Computed values

r2SCAN with HSE06 band edges run on La6MoO12 (R-3), La vacancy (remark: further charges may be stable) finished: zero-phonon line (ZPL) for electron capture at q = 0 = 2.17 eV, reorganization energy for electron capture by the q = 0 defect = 1.25 eV, mean phonon energy ħω for electron capture at q = 0 = 81 meV, Huang–Rhys factor (lower bound) for electron capture in the 0 charge state = 15.4, classical barrier for nonradiative electron capture in the 0 charge state = 0.17 eV, Eem (radiative e⁻ capture, initial charge 0) = 0.92 eV
r²SCAN run on Zn2Pt9Co (P4/mmm) finished: V/N = 14.7 Å3/atom
r2SCAN+rVV10 run on AgBaTe2Se4 (I-42m) finished: C_abs/V of a small sphere in water (400–700 nm) = 23 μm²/μm³, C_abs/V of a small sphere in water (700–1350 nm) = 7.4 μm²/μm³
r²SCAN run on La2Ga4O9 (Pbam) finished: theoretical density = 5.88 g cm⁻³, decomposition energy (negative if stable) = 93 meV/atom, atomization energy per atom = 5.57 eV atom⁻¹
r²SCAN run on LiBaPO4 (P31c) finished: electronic dielectric constant = 2.70, vibrational part of the static dielectric constant = 5.85, optical index n = 1.64, linear birefringence = 0.019, reflectivity below the band gap = 0.059, electronic polarizability = 8.49 Å³ per formula unit
r2SCAN+rVV10 run on NbHf2Te2 (I4/mmm) finished: bandgap calculated with spin–orbit coupling (SOC) = 0.00 eV
r2SCAN+rVV10 run on CdCe2Rb3S6 (C2/m) finished: avg. Bader charge (Rb) = 0.80 e, avg. Bader charge (Ce) = 1.97 e, avg. Bader charge (Cd) = 1.02 e, avg. Bader charge (S) = -1.22 e
r2SCAN with spin–orbit coupling run on Cu3YS3 (P-31m) finished: Seebeck tensor component Saa at 900 K without doping = 96 μV K⁻¹, Seebeck tensor component Scc at 900 K without doping = 246 μV K⁻¹